{"compound": "InAlWSe6", "space_group": "P-31c", "method": "mBEEF", "unit cell volume (18 atoms) [Å³]": 424.7}
{"compound": "orthorhombic TiZn", "space_group": "Cmmm", "method": "r²SCAN", "unit cell volume (Z = 2) [Å³]": 60.82}
{"compound": "cubic Hf3TiN4", "space_group": "Pm-3m", "method": "AM05", "unit cell volume [Å³]": 86.98, "number of formula units Z": 1, "volume per atom [Å³]": 10.87}
{"compound": "tetragonal Ca2AuSn", "space_group": "P4/mmm", "method": "r²SCAN", "unit cell volume (Z = 1) [Å³]": 102.8, "volume per atom [Å³]": 25.71}
{"compound": "orthorhombic Mn4Fe3Al", "space_group": "Immm", "method": "r²SCAN", "unit cell volume (Z = 2) [Å³]": 203.8}
{"compound": "tetragonal HfZr2TiO8", "space_group": "I-42m", "method": "r²SCAN", "unit cell volume [Å³]": 263.4, "number of formula units Z": 2, "volume per atom [Å³]": 10.97}
{"compound": "rock-salt ScP", "space_group": "Fm-3m", "method": "GGA-PBE", "unit cell volume (8 atoms) [Å³]": 150.2}
{"compound": "Ba2ZnSeO6", "space_group": "Fm-3m", "method": "HSE06", "unit cell volume [Å³]": 505.1, "number of formula units Z": 4}
{"compound": "trigonal CsBa6ScRu4O18", "space_group": "P3m1", "method": "r2SCAN+rVV10", "unit cell volume [Å³]": 457.5, "number of formula units Z": 1}
{"compound": "tetragonal Cu5WSi4", "space_group": "P4/mmm", "method": "GGA-PBEsol", "unit cell volume (10 atoms) [Å³]": 128.0}
{"compound": "CuAu-ordered InGaP2", "space_group": "P-4m2", "method": "GGA-PBEsol", "unit cell volume [Å³]": 91.52, "number of formula units Z": 1}
{"compound": "PtNi2", "space_group": "C2/m", "method": "GGA-PBEsol", "unit cell volume [Å³]": 144.9, "number of formula units Z": 4, "volume per atom [Å³]": 12.08}
{"compound": "TiF2Cl2", "space_group": "Cmmm", "method": "PET-MAD-S 1.6+D3(BJ) (machine-learned potential)", "unit cell volume [Å³]": 226.2, "number of atoms in the cell": 10}
{"compound": "full-Heusler Rh2MnGe", "method": "HSE06+D3", "unit cell volume [Å³]": 212.2, "number of formula units Z": 4, "volume per atom [Å³]": 13.26}
{"compound": "AuFeMn2O6", "space_group": "R3", "method": "SevenNet-l3i5 (machine-learned potential)", "unit cell volume (hexagonal axes, 30 atoms) [Å³]": 332.3}
{"compound": "Te2O3F2", "space_group": "P-1", "method": "HSE06+D3", "unit cell volume (14 atoms) [Å³]": 210.2}